CaCo2Si3 [Cmcm]
functional: DFT (r2SCAN)
cell volume V (24 atoms): 341.0 Å³

fluorite-type CoSi2 [Fm-3m]
functional: WC
cell volume V: 150.7 Å³
number of atoms in the cell: 12
volume per atom: 12.56 Å³

NiBeMg5O8 [#71]
functional: DFT (r2SCAN)
cell volume V: 274.4 Å³
number of formula units Z: 2

Cu4RuSc5 [#123]
functional: DFT (r2SCAN)
cell volume V (Z = 1): 168.2 Å³
volume per atom: 16.82 Å³

Ru2GeSi [#123]
functional: DFT (PBE)
cell volume V: 53.67 Å³
number of atoms in the cell: 4

IrLi4O4 [#87]
functional: BEEF-vdW
remark: not the ground state
cell volume V (18 atoms): 194.8 Å³

Sr2ZrTiO6 [P4/mmm]
functional: DFT (PBE)
cell volume V (10 atoms): 134.6 Å³

Rb2KCs3O6 [#44]
functional: DFT (r2SCAN)
cell volume V: 576.2 Å³
number of atoms in the cell: 24

Na3Sr3P2Sb [P-62m]
functional: DFT (r2SCAN)
cell volume V (Z = 1): 245.5 Å³
volume per atom: 27.28 Å³

TaTiN [#31]
functional: DFT (r2SCAN)
cell volume V: 76.20 Å³
number of formula units Z: 2

Al2Mg3Se6 [#146]
functional: DFT (r2SCAN)
cell volume V (hexagonal axes): 871.6 Å³
number of formula units Z: 3

WTlCsO4 [#12]
functional: DFT (r2SCAN)
cell volume V: 672.0 Å³
number of formula units Z: 4
volume per atom: 24.00 Å³

GaVTe4 [P-6m2]
functional: PBE+D3(BJ)
remark: doubtful: the cell's symmetry or starting geometry may have kept it from a lower structure
cell volume V: 150.2 Å³
number of atoms in the cell: 6
volume per atom: 25.04 Å³

ideal β-cristobalite silicon(IV) oxide
functional: DFT (r2SCAN)
cell volume V (Z = 8): 405.7 Å³

SnSi3 [#160]
functional: GFN1-xTB (tight binding)
cell volume V (hexagonal axes, 24 atoms): 584.9 Å³
volume per atom: 24.37 Å³

cadmium metastannate [#155]
functional: SevenNet-l3i5 (machine-learned potential)
cell volume V (hexagonal axes): 406.0 Å³
number of formula units Z: 6

HfGeSi4N8 [I-4]
functional: DFT (PBEsol)
cell volume V: 299.7 Å³
number of atoms in the cell: 28

zinc-blende magnesium telluride
functional: hybrid DFT (HSE06)
cell volume V (8 atoms): 270.2 Å³

Hf4AuZn [C2/m]
functional: PW91
cell volume V (Z = 2): 242.6 Å³

bcc elemental iron [#229]
functional: DFT (PBEsol)
cell volume V: 21.73 Å³
number of atoms in the cell: 2

Cd3Ni3Te4 [#6]
functional: PET-OMat-S (machine-learned potential)
cell volume V (10 atoms): 239.3 Å³
volume per atom: 23.93 Å³

zirconium trialuminide [#69]
functional: SevenNet-0 (machine-learned potential)
cell volume V: 559.4 Å³
number of formula units Z: 8

SrSe3 [#7]
functional: PET-OMAD-S (machine-learned potential)
cell volume V: 217.7 Å³
number of atoms in the cell: 8
volume per atom: 27.21 Å³

Sn6Ge3Si5 [#160]
functional: DFT (r2SCAN)
cell volume V (hexagonal axes): 1124 Å³
number of atoms in the cell: 42

chromium germanium carbide MAX phase
functional: HSE06+D3
cell volume V (Z = 2): 94.88 Å³
volume per atom: 11.86 Å³

Zn2Mg2STe3 [#25]
functional: PBEsol+U
cell volume V: 219.9 Å³
number of formula units Z: 1

SnMn3 [#221]
functional: HISS
remark: not the ground state
cell volume V: 78.60 Å³
number of atoms in the cell: 4

BNH2 [#160]
functional: r2SCAN+rVV10
cell volume V (hexagonal axes, Z = 3): 73.56 Å³
volume per atom: 6.130 Å³

FeCuYBaO5 [#99]
functional: r2SCAN+U
cell volume V: 115.8 Å³
number of atoms in the cell: 9

anhydrous calcium sulfate [#82]
functional: hybrid DFT (HSE06)
cell volume V (Z = 2): 294.0 Å³

Pb2Hg2SeTe3 [R-3m]
functional: DFT (LDA)
cell volume V (hexagonal axes): 671.1 Å³
number of formula units Z: 3

TlMgP [#166]
functional: r2SCAN+rVV10
cell volume V (hexagonal axes, 18 atoms): 450.0 Å³